First-principles data

| formula | functional | remark | result |
|---|---|---|---|
| amorphous Hf74Y15Ti11 oxide | r2SCAN+rVV10 | a learned potential made the glass | ⟨Z*⟩ of Hf 5.00 e; ⟨Z*⟩ of O -2.49 e; ⟨Z*⟩ of Ti 4.54 e; ⟨Z*⟩ of Y 3.98 e |
| Al₀.₅₆Hf₀.₄₄O₀.₇₇₂N₀.₆₃₂ glass | r2SCAN+rVV10 | a learned potential made the glass | ⟨Z*⟩ of Al 2.85 e; ⟨Z*⟩ of Hf 4.53 e; ⟨Z*⟩ of N -2.84 e; ⟨Z*⟩ of O -2.35 e |